Simulation summary

[r2SCAN+rVV10] AgInxGa1−xTe2 (x = 0.5) (No. 122), random-alloy phase: mixing enthalpy = 3.0 meV/atom, enthalpic interaction parameter = 0.048 eV per shared site, crystallographic density Dx = 5.95 g/cm^3, departure of the cell volume from Vegard's law (positive if larger) = 0.0 %
[r2SCAN+U] GdTixGa1−xO3 (x = 0.5) (No. 62), random-alloy phase: mixing enthalpy = 4.7 meV/atom, enthalpic interaction parameter = 0.095 eV per shared site, net magnetic spin moment μ_spin = 1.30 Bohr magnetons per atom, crystallographic density Dx = 7.59 g/cm^3, departure of the cell volume from Vegard's law (positive if larger) = 0.2 %
[DFT-r2SCAN] ScxY1−xAlO3 (x = 0.5) (No. 62), random-alloy phase: mixing enthalpy = 19.1 meV/atom, enthalpic interaction parameter = 0.383 eV per shared site, crystallographic density Dx = 4.83 g/cm^3, departure of the cell volume from Vegard's law (positive if larger) = 0.4 %
[DFT-r2SCAN] ZnxMn1−xS (x = 0.75) (No. 216), random-alloy phase: mixing enthalpy = 12.3 meV/atom, enthalpic interaction parameter = 0.131 eV per shared site, crystallographic density Dx = 3.92 g/cm^3